We ran DFT (r2SCAN) on diyttrium trisulfide (Pnma, No. 62) (at a temperature of 600 K) and found that its phononic part of the thermal conductivity is 1.9 W/(m K), its κL (isotopically pure) is 1.9 W/(m K), its κL at 100 nm grain size is 1.6 W/(m K), its thermal diffusivity α (lattice only) is 1.0 mm²/s, its isochoric volumetric heat capacity is 1.87 MJ/(m³ K) and its heat-capacity-weighted anharmonic linewidth (% of frequency) is 3.4. When Cr₂IO₄P (P2₁/c, No. 14) (at a temperature of 300 K) is calculated with r2SCAN+U, the a-axis lattice thermal conductivity is 2.7 W/(m K), the κ_lat (b axis) is 1.9 W/(m K) and the κph ∥ c is 2.6 W/(m K). When MgN₂Zr (Pnma, No. 62) (at a temperature of 600 K) is calculated with DFT (r2SCAN), the a-axis lattice thermal conductivity is 7.7 W/(m K), the κ_lat (b axis) is 16 W/(m K) and the κph ∥ c is 6.6 W/(m K). We ran r2SCAN+U on ScCr2VO6 (R3) (at 300 K) and found that its a-axis lattice thermal conductivity is 19 W/(m K), its κ_lat (b axis) is 19 W/(m K) and its κph ∥ c is 19 W/(m K). We ran DFT (r2SCAN) on BaGaOP (P3m1, No. 156) (at a temperature of 300 K) and found that its phononic part of the thermal conductivity is 5.1 W/(m K), its κL (isotopically pure) is 5.1 W/(m K), its κL at 100 nm grain size is 3.4 W/(m K), its thermal diffusivity α (lattice only) is 3.0 mm²/s, its isochoric volumetric heat capacity is 1.69 MJ/(m³ K) and its heat-capacity-weighted anharmonic linewidth (% of frequency) is 2.1. When Ba2YFeO6 (Fm-3m) (at 600 K) is calculated with r2SCAN+U, the phononic part of the thermal conductivity is 3.7 W/(m K), the κL (isotopically pure) is 3.7 W/(m K), the κL at 100 nm grain size is 2.9 W/(m K), the thermal diffusivity α (lattice only) is 1.3 mm²/s, the isochoric volumetric heat capacity is 2.85 MJ/(m³ K) and the heat-capacity-weighted anharmonic linewidth (% of frequency) is 3.8. When Ce3CdAlS7 (P63) (at 300 K) is calculated with DFT (r2SCAN), the a-axis lattice thermal conductivity is 1.2 W/(m K), the κ_lat (b axis) is 1.2 W/(m K) and the κph ∥ c is 1.6 W/(m K). When Ba₂S₇Si₂Zn (C2/c, No. 15) (at a temperature of 600 K) is calculated with r2SCAN+rVV10, the a-axis lattice thermal conductivity is 1.1 W/(m K), the κ_lat (b axis) is 1.0 W/(m K) and the κph ∥ c is 1.2 W/(m K). When IrMgNi₂O₆ (R3, No. 146) (at a temperature of 600 K) is calculated with r2SCAN+U, the phononic part of the thermal conductivity is 5.0 W/(m K), the κL (isotopically pure) is 5.0 W/(m K), the κL at 100 nm grain size is 3.6 W/(m K), the thermal diffusivity α (lattice only) is 1.3 mm²/s, the isochoric volumetric heat capacity is 3.76 MJ/(m³ K) and the heat-capacity-weighted anharmonic linewidth (% of frequency) is 3.1. We ran r2SCAN+rVV10 on tritin tetraoxide (P2₁/c, No. 14) (at a temperature of 600 K) and found that its a-axis lattice thermal conductivity is 1.5 W/(m K), its κ_lat (b axis) is 4.7 W/(m K) and its κph ∥ c is 6.2 W/(m K). When Ga₂O₆Sr₃ (I4/mmm, No. 139) (at a temperature of 300 K) is calculated with DFT (r2SCAN), the phononic part of the thermal conductivity is 5.7 W/(m K), the κL (isotopically pure) is 5.7 W/(m K), the κL at 100 nm grain size is 4.4 W/(m K), the thermal diffusivity α (lattice only) is 2.2 mm²/s, the isochoric volumetric heat capacity is 2.53 MJ/(m³ K) and the heat-capacity-weighted anharmonic linewidth (% of frequency) is 3.0. When Mn₄O₈Sr (C2/m, No. 12) (at a temperature of 600 K) is calculated with r2SCAN+U, the a-axis lattice thermal conductivity is 4.6 W/(m K), the κ_lat (b axis) is 9.4 W/(m K) and the κph ∥ c is 3.2 W/(m K).